Simulation summary

Calculations on BaAgAlF<sub>6</sub> (space group P312, #149) with DFT (r2SCAN) yield an onset of strong absorption (10 per μm) of 6.727 eV, a reflectance at 589 nm of 3.758 %, a refractive index at 589 nm of 1.481, an extinction coefficient at 589 nm of 0.000, a refractive index at 193 nm of 1.698 and an extinction coefficient at 193 nm of 0.053.
Calculations on Mg on U's site in Sr2MgUO6 (space group P21/c) (in the growth that favours it most) with r2SCAN with HSE06 band edges yield a formation energy with Fermi level at valence band top (charge -1) of 7.03 eV, a formation energy with Fermi level at valence band top (charge -3) of 10.71 eV and a formation energy with Fermi level at valence band top (charge -4) of 13.08 eV.
With r2SCAN+rVV10, we obtain for cubic K<sub>2</sub>SnCl<sub>6</sub> (100) on a rhombohedral Al<sub>2</sub>O<sub>3</sub> (01-12) substrate a work of separation of 0.446 J/m², a shortest distance across of 2.55 Å and an interface dipole of -2.95 eV.
With r2SCAN with HSE06 band edges, we obtain for magnesium replacing gallium in CuBeGaSe<sub>3</sub> (space group Cm, #8) (in the growth regime where the defect forms most readily) a formation energy with Fermi level in mid gap of -0.21 eV.
With DFT (r2SCAN), we obtain for NdZn<sub>5</sub> (space group P6/mmm, #191) a superconducting temperature at other mu star without 4f moments (0.10) of 1.5 K and a superconducting temperature at other mu star without 4f moments (0.16) of 0.46 K.
Calculations on WMoGe<sub>4</sub> (space group Cmmm, #65) with PET-OMAD-S (machine-learned potential) yield a formation energy of -0.14 eV/atom.
Calculations on a (110)-oriented surface of YSc<sub>2</sub>Cu (space group Cmcm, #63) (slab thickness = 4.2 Å) with mBEEF yield a density of states within about 0.2 eV of the Fermi level of 1.554 states/eV per atom.
Calculations on SrHf(PO<sub>4</sub>)<sub>2</sub> (space group P-3, #147) with DFT (r2SCAN) yield an elastic constant (C15) of -0.9 GPa.